Calculated properties

monoclinic Al₂GaInO₆ in C2/c, monoclinic / r2SCAN / magnitude of the Ga quadrupole coupling constant: 43.0 MHz / highest Ga NQR frequency: 21.5 MHz / Vzz at the Al nucleus: -1.74 ×10²¹ V/m² / Al-site field-gradient asymmetry parameter: 0.64 / magnitude of the Al quadrupole coupling constant: 6.15 MHz / highest Al NQR frequency: 1.73 MHz
scheelite-type MoCaO₄, Mn replacing Mo / r2SCAN with HSE06 band edges (remark: further charges may be stable) / (+1/0) charge transition level above the VBM: 1.61 eV / donor ionization energy (+1/0): 3.27 eV / acceptor ionization energy (0/-1): 2.57 eV / (0/-1) charge transition level below the CBM: 2.31 eV
tetragonal Al₂Be₃SiS₈ in P-4, tetragonal / r2SCAN / calculated energy band gap: 3.07 eV
cubic Cr₂Cu₃CaSb₂O₁₂ in Pn-3, cubic / r2SCAN+U / B/G: 1.88 / compressional wave velocity: 7.64 km s⁻¹ / speed of sound (transverse waves): 4.26 km s⁻¹ / Debye velocity: 4.75 km s⁻¹ / θ_Debye: 648 K / minimal lattice thermal conductivity (k_min): 1.9 W/(m·K)